Simulation summary

| Crystal | Symmetry | Method | ΔH_f [eV per atom] |
|---|---|---|---|
| tetragonal Ga2CoIr2FeMn2 | P-4m2 | MACE-MPA-0 (machine-learned potential) | -0.3 |